Simulation summary

Mn₃O₄ (No. 216)
functional: PBE
unit-cell volume: 624.3 Å³
number of atoms in the cell: 56

ordered PtGe₀.₂₅Si₀.₇₅ (No. 160)
functional: SevenNet-l3i5 (machine-learned potential)
unit cell volume (hexagonal axes, 24 atoms): 368.9 Å³

zinc-blende GaP (No. 216)
functional: PW91
volume of the unit cell: 166.8 Å³
number of atoms in the cell: 8

delta-Y₂S₃
functional: optB86b-vdW
conventional cell volume (30 atoms): 704.4 Å³
volume per atom: 23.48 Å³

K₂Ag₂ZrS₄ (No. 21)
functional: PET-OMat-S (machine-learned potential)
unit cell volume: 491.5 Å³
number of atoms in the cell: 18

Li₂SrGeS₄ (No. 121)
functional: PBEsol
cell volume V: 326.2 Å³
number of atoms in the cell: 16
volume per atom: 20.39 Å³

Cd2ZrO4 (Imma)
functional: vdW-DF3-opt2
volume of the unit cell: 404.4 Å³
number of atoms in the cell: 28
volume per atom: 14.44 Å³

BeTe (No. 225)
functional: r2SCAN
unit cell volume (8 atoms): 154.9 Å³

ordered Hf₀.₇₅Ti₀.₂₅Au (No. 42)
functional: r2SCAN
unit cell volume: 598.9 Å³
number of atoms in the cell: 32

Cs4CuNi3As4 (P1)
functional: PET-OMat-S (machine-learned potential)
unit cell volume (12 atoms): 374.2 Å³

CaMnO₂ (No. 12)
functional: rigid-ion Morse (force field)
unit cell volume (Z = 2): 98.46 Å³

Nb2Ru (I4/mcm)
functional: r2SCAN
volume of the conventional unit cell: 206.7 Å³
number of atoms in the cell: 12
volume per atom: 17.23 Å³

Zr₂Sb₂S (No. 139)
functional: PET-MAD-S 1.6 (machine-learned potential)
remark: doubtful: it relaxed to a cell whose proportions differ from the given one's by over 8%
unit cell volume: 394.6 Å³
number of atoms in the cell: 10

MgGeP₂ (No. 33)
functional: PET-OMat-S (machine-learned potential)
unit cell volume (16 atoms): 362.3 Å³

Ca2TiNbO6 (P4/mmm)
functional: PBE
unit cell volume: 124.3 Å³
number of formula units Z: 1

Y3Sc2InN6 (Pmm2)
functional: PBEsol
cell volume V: 156.0 Å³
number of atoms in the cell: 12

PdPt₅ (No. 12)
functional: PET-OMat-S (machine-learned potential)
conventional cell volume: 186.5 Å³
number of atoms in the cell: 12

ordered Ga₀.₅In₀.₅P₀.₅As₀.₅ (No. 46)
functional: optB88-vdW
unit cell volume (32 atoms): 817.6 Å³

Ca₃NiCu₂ (No. 15)
functional: r2SCAN
conventional cell volume: 548.2 Å³
number of formula units Z: 4
volume per atom: 22.84 Å³

La₂YSc₃O₉ (No. 123)
functional: r2SCAN
cell volume: 195.9 Å³
number of formula units Z: 1

YLuRu6C4 (P6/mmm)
functional: PBE
unit cell volume: 150.6 Å³
number of formula units Z: 1
volume per atom: 12.55 Å³

BeHg3STe3 (Amm2)
functional: PET-OMat-S (machine-learned potential)
volume of the conventional unit cell (Z = 2): 486.7 Å³

InGa₂N₃ (No. 8)
functional: PBE
unit cell volume (Z = 4): 315.5 Å³

C₁₈H₂₄CdN₁₀O₆ (No. 2)
functional: r²SCAN+rVV10
unit cell volume (Z = 1): 539.3 Å³